[rVV10+U] Cu2Al2SSe3 [C2]: unit cell volume = 349.8 Å³, number of formula units Z = 2
[PET-OMat-S (machine-learned potential)] InGa3Sb4 [Pmm2]: unit cell volume = 252.6 Å³, number of atoms in the cell = 8
[r²SCAN] calcium gallium oxide (Ca5Ga6O14) [Cmc21]: cell volume = 1356 Å³, number of atoms in the cell = 100
[r²SCAN] Ti3W [Fm-3m]: unit cell volume = 264.3 Å³, number of formula units Z = 4
[PBEsol] Cu3Sc3SiSe8 [P-4]: unit cell volume = 356.8 Å³, number of atoms in the cell = 15, volume per atom = 23.79 Å³
[r²SCAN] cadmium uranium oxide (Cd2UO5) [C2/c]: unit-cell volume (32 atoms) = 468.5 Å³
[r²SCANh] LiBa4Ta3O12 [P63mc]: unit-cell volume = 554.0 Å³, number of atoms in the cell = 40
[PBE] BiCuSeO [P4/nmm]: unit cell volume = 141.6 Å³, number of atoms in the cell = 8